DFT results

[r2SCAN+rVV10 with HSE06 band edges] InAl2Sb3 (space group No. 9), antimony vacancy, on the 4a site, fractional coordinates 0.13, 0.09, 0.39: N_unpaired (q = +1) = 0.00, N_unpaired (q = 0) = 1, N_unpaired (q = -1) = 0.00, N_unpaired (q = -2) = 1, N_unpaired (q = -3) = 0.00
[r2SCAN+rVV10 with HSE06 band edges] Rb2CuTaSe4 (space group No. 70), tantalum-site cobalt (remark: further charges may be stable): N_unpaired (q = +1) = 1, N_unpaired (q = 0) = 0.00, N_unpaired (q = -1) = 5, N_unpaired (q = -2) = 4
[r2SCAN+rVV10 with HSE06 band edges] Ba2P2S6 (space group No. 14), sulfur-site chlorine, crystallographic site 4e, x/a = 0.14, y/b = 0.21, z/c = 0.96: N_unpaired (q = +1) = 0.00, N_unpaired (q = 0) = 1, N_unpaired (q = -1) = 0.00
[r2SCAN with HSE06 band edges] parawollastonite (CaSiO3), calcium self-interstitial (remark: further charges may be stable): N_unpaired (q = +2) = 0.00, N_unpaired (q = +1) = 1, N_unpaired (q = 0) = 0.00
[r2SCAN with HSE06 band edges] 4H-SiC, interstitial cobalt: N_unpaired (q = +3) = 0.00, N_unpaired (q = +2) = 1, N_unpaired (q = +1) = 2, N_unpaired (q = 0) = 1, N_unpaired (q = -1) = 0.00
[r2SCAN with HSE06 band edges] CaSnF6 (space group No. 148), fluorine vacancy: N_unpaired (q = +1) = 0.00, N_unpaired (q = 0) = 1, N_unpaired (q = -1) = 0.00
[r2SCAN with HSE06 band edges] GaPSeS3 (space group No. 1), gallium-site iron (remark: further charges may be stable): N_unpaired (q = +1) = 4, N_unpaired (q = 0) = 5, N_unpaired (q = -1) = 4
[r2SCAN with HSE06 band edges] HfAs8O18 (space group C2/c), C on O's site, site 8f at 0.05 0.46 0.15: N_unpaired (q = +4) = 0.00, N_unpaired (q = +2) = 0.00, N_unpaired (q = +1) = 1, N_unpaired (q = 0) = 0.00, N_unpaired (q = -2) = 0.00
[r2SCAN with HSE06 band edges] GaAl2N3 (space group No. 9), aluminum self-interstitial: N_unpaired (q = +3) = 0.00, N_unpaired (q = +1) = 0.00, N_unpaired (q = 0) = 1
[r2SCAN with HSE06 band edges] MgS2O7 (space group No. 2), oxygen self-interstitial: N_unpaired (q = +1) = 1, N_unpaired (q = 0) = 0.00, N_unpaired (q = -1) = 1, N_unpaired (q = -2) = 0.00
[r2SCAN with HSE06 band edges] tetragonal SrTiO3, titanium on the strontium site (remark: further charges may be stable; By its imaginary polar vibration the perfect crystal would distort at 0 K, and these numbers are for the undistorted form): N_unpaired (q = +2) = 0.00, N_unpaired (q = +1) = 1
[r2SCAN with HSE06 band edges] K2GeF6 (space group P-3m1), S on F's site (remark: further charges may be stable): N_unpaired (q = +3) = 0.00, N_unpaired (q = +1) = 0.00, N_unpaired (q = 0) = 1, N_unpaired (q = -1) = 0.00
[r2SCAN with HSE06 band edges] La3Mo4O16F (space group P-1), Nb on Mo's site, site 2i at 0.31 0.09 0.01 (remark: further charges may be stable): N_unpaired (q = 0) = 1, N_unpaired (q = -1) = 0.00
[r2SCAN+rVV10 with HSE06 band edges] Cd4Te3Se (space group No. 25), cadmium-site lithium, Wyckoff site 1b, x = 0, y = 0.5, z = 0.04 (remark: further charges may be stable): N_unpaired (q = 0) = 1, N_unpaired (q = -1) = 0.00
[r2SCAN with HSE06 band edges] beta-Li3PO4 (space group No. 31), lithium vacancy, on the 2a site, fractional coordinates 0, 0.16, 0 (remark: further charges may be stable): N_unpaired (q = 0) = 1, N_unpaired (q = -1) = 0.00
[r2SCAN with HSE06 band edges] MgSn(BO3)2 (space group R-3), Al on Sn's site (remark: further charges may be stable): N_unpaired (q = 0) = 1, N_unpaired (q = -1) = 0.00
[r2SCAN with HSE06 band edges] AgNO3 (space group No. 161), oxygen-site fluorine: N_unpaired (q = +1) = 0.00, N_unpaired (q = 0) = 1, N_unpaired (q = -1) = 0.00
[r2SCAN+rVV10 with HSE06 band edges] Zn3In2Se6 (space group R3), Se on In's site, site 3a at 0 0 0.16: N_unpaired (q = +1) = 0.00, N_unpaired (q = 0) = 1, N_unpaired (q = -1) = 0.00
[r2SCAN with HSE06 band edges] α-Bi2Mo3O12, molybdenum self-interstitial (remark: further charges may be stable): N_unpaired (q = +6) = 0.00, N_unpaired (q = +5) = 1, N_unpaired (q = +3) = 1, N_unpaired (q = +2) = 2, N_unpaired (q = +1) = 1, N_unpaired (q = 0) = 0.00
[r2SCAN+rVV10 with HSE06 band edges] GaAlTe3 (space group No. 9), tellurium vacancy, on the 4a site, fractional coordinates 0.4, 0.08, 0.65 (remark: further charges may be stable): N_unpaired (q = 0) = 0.00, N_unpaired (q = -1) = 1
[r2SCAN+rVV10 with HSE06 band edges] Ca6Bi2AsP (space group No. 14), calcium vacancy, crystallographic site 4e, x/a = 0.36, y/b = 0.2, z/c = 0.05: N_unpaired (q = +3) = 1, N_unpaired (q = +2) = 0.00, N_unpaired (q = -1) = 1, N_unpaired (q = -2) = 0.00
[r2SCAN with HSE06 band edges] SrBi6O4(PO4)4 (space group No. 2), oxygen-site chlorine, 2i site at (0.32, 0.91, 0.9): N_unpaired (q = +1) = 0.00, N_unpaired (q = 0) = 1, N_unpaired (q = -1) = 0.00
[r2SCAN with HSE06 band edges] BaY2O4 (space group No. 62), barium-site potassium: N_unpaired (q = +1) = 0.00, N_unpaired (q = 0) = 1, N_unpaired (q = -1) = 0.00
[r2SCAN with HSE06 band edges] Ti2Ni2AlBi (space group No. 122), titanium vacancy (remark: further charges may be stable): N_unpaired (q = +2) = 0.00, N_unpaired (q = 0) = 2, N_unpaired (q = -1) = 1, N_unpaired (q = -3) = 1
[r2SCAN+rVV10 with HSE06 band edges] BaIn2Se4 (space group No. 70), indium-site magnesium, Wyckoff position 32h (0.09, 0.3, 0.25) (remark: further charges may be stable): N_unpaired (q = 0) = 1, N_unpaired (q = -1) = 0.00
[r2SCAN with HSE06 band edges] BaAlNbO5 (space group No. 15), oxygen-site fluorine, at (0.2, 0.43, 0.9), Wyckoff 8f (remark: further charges may be stable): N_unpaired (q = +1) = 0.00, N_unpaired (q = 0) = 1
[r2SCAN with HSE06 band edges] Th2O(PO4)2 (space group Cmce), Zr on Th's site: N_unpaired (q = 0) = 0.00, N_unpaired (q = -1) = 1
[r2SCAN+rVV10 with HSE06 band edges] rhombohedral SbI3, iodine self-interstitial (remark: further charges may be stable): N_unpaired (q = +3) = 2, N_unpaired (q = +1) = 0.00, N_unpaired (q = -1) = 0.00
[r2SCAN with HSE06 band edges] KNd(SO4)2·H2O (space group No. 14), oxygen-site nitrogen, crystallographic site 4e, x/a = 0.3, y/b = 0.54, z/c = 0.53: N_unpaired (q = +1) = 0.00, N_unpaired (q = 0) = 1, N_unpaired (q = -1) = 0.00
[r2SCAN with HSE06 band edges] ilmenite-type LiNbO3 (space group No. 148), lithium self-interstitial (remark: further charges may be stable): N_unpaired (q = +1) = 0.00, N_unpaired (q = 0) = 1
[r2SCAN+rVV10 with HSE06 band edges] Sr2Si2Se5 (space group P21/c), Se vacancy, site 4e at 0.09 0.08 0.94 (remark: further charges may be stable): N_unpaired (q = +2) = 0.00, N_unpaired (q = 0) = 0.00, N_unpaired (q = -1) = 1, N_unpaired (q = -2) = 0.00
[r2SCAN with HSE06 band edges] orthorhombic LaTaO4, tantalum-site vanadium (remark: The perfect crystal gains by a distortion that a defect or a carrier set off in the larger supercell, so it is probably unstable at 0 K, and these numbers are for the undistorted form): N_unpaired (q = +4) = 0.00, N_unpaired (q = +3) = 1, N_unpaired (q = +2) = 0.00, N_unpaired (q = 0) = 0.00, N_unpaired (q = -1) = 1, N_unpaired (q = -2) = 2